Calculated properties

When CdMn3O4 (Pm-3m) is calculated with r2SCAN+U, the volume of the unit cell (Z = 1) is 92.64 Å³.

When MgAu4In (Cmmm) is calculated with DFT-r2SCAN, the volume of the unit cell is 219.5 Å³, the number of formula units Z is 2 and the volume per atom is 18.29 Å³.

When K2PdH4 (I4/mmm) is calculated with DFT-r2SCAN, the volume of the unit cell (14 atoms) is 259.0 Å³ and the volume per atom is 18.50 Å³.

We ran PBEsol+D3 on ordered CsNa1.5Li0.5As0.5P0.5 (Pm) and found that its volume of the unit cell (8 atoms) is 233.9 Å³.

When vanadium monophosphide (P-6m2) is calculated with MS2, the volume of the unit cell is 26.65 Å³, the number of formula units Z is 1 and the volume per atom is 13.32 Å³.

When Co5PdGe3 (Amm2) is calculated with DFT-PBEsol, the volume of the unit cell (18 atoms) is 220.3 Å³.

When WOF4 (P-1) is calculated with DFT-r2SCAN, the volume of the unit cell (Z = 4) is 355.4 Å³ and the volume per atom is 14.81 Å³.

We ran MACE-MPA-0 (machine-learned potential) on ordered Ta0.5Nb0.5O2 (P2_1/c) and found that its volume of the unit cell (12 atoms) is 133.8 Å³ and its volume per atom is 11.15 Å³.

When SrPbTe2 (P4/mmm) is calculated with SG4, the volume of the unit cell (Z = 1) is 138.6 Å³.

When HfGeO4 (Cmmm) is calculated with rev-vdW-DF2, the volume of the unit cell is 134.2 Å³ and the number of formula units Z is 2.

When ordered Ba0.5Sr0.5Hf0.5Ti0.5O3 (F-43m) is calculated with DFT-PBE, the volume of the unit cell (40 atoms) is 542.2 Å³ and the volume per atom is 13.55 Å³.

We ran DFT-PBEsol on ordered CaSi1.5Ge0.5O5 (P-1) and found that its volume of the unit cell (16 atoms) is 167.2 Å³ and its volume per atom is 10.45 Å³.

When Fe4Ni5Zn (Pmmm) is calculated with DFT-r2SCAN, the volume of the unit cell (Z = 1) is 112.8 Å³.

We ran DFT-r2SCAN on MgV2O6 (I4/mmm) and found that its volume of the unit cell is 991.4 Å³ and its number of formula units Z is 4.

When Rb4RhGeCl12 (P4/mmm) is calculated with r2SCAN+rVV10, the volume of the unit cell is 470.9 Å³ and the number of atoms in the cell is 18.

When La6N5S (C2/m) is calculated with DFT-r2SCAN, the volume of the unit cell (Z = 2) is 474.0 Å³.

We ran DFT-r2SCAN on C14H14I6Sn (Cc) and found that its volume of the unit cell is 2440 Å³ and its number of formula units Z is 4.

When KNa2Au3SbP (R3m) is calculated with SCAN, the volume of the unit cell (hexagonal axes, Z = 3) is 585.6 Å³.

We ran DFT-PBE on InGa2AlSb2As2 (Cm) and found that its volume of the unit cell is 452.5 Å³ and its number of formula units Z is 2.

We ran DFT-PBEsol on Ge3ZrTi2O9 (P4/mmm) and found that its volume of the unit cell (15 atoms) is 182.3 Å³.

When CaSnS2 (P4/mmm) is calculated with DFT-r2SCAN, the volume of the unit cell is 95.45 Å³ and the number of atoms in the cell is 4.

When TaWC2 (P3m1) is calculated with DFT-PBEsol, the volume of the unit cell (4 atoms) is 52.55 Å³.

When PbHg6Te7 (R3m) is calculated with PBE+D3, the volume of the unit cell (hexagonal axes, Z = 3) is 1579 Å³ and the volume per atom is 37.59 Å³.

When Sc4IrAg3 (P4/mmm) is calculated with DFT-r2SCAN, the volume of the unit cell (Z = 1) is 152.4 Å³.